crystal; symmetry; system; method; ε_∞ (scissor-corrected to the HSE06 gap); static dielectric constant ε_0 with a scissor correction to the HSE06 gap
LiAl3GeSb2; P3m1; carriers: holes; PBEsol, with the gap widened to HSE06's; 12.4; 14.7
LaCdAsO; P4/nmm; carriers: holes; PBEsol, with the gap widened to HSE06's; 9.1; 29.4